First-principles data

When Mg2PuIrO8 (space group Cmmm) is calculated with HSE, the calculated VBM–CBM gap is 0.9 eV.

We ran HSE on B-site Si (Si_B) in rhombohedral MgBa2B6O12 (space group R-3) and found that its (+/-) transition level above the valence band is 4.36 eV and its (+/-) transition level below the conduction band is 2.84 eV.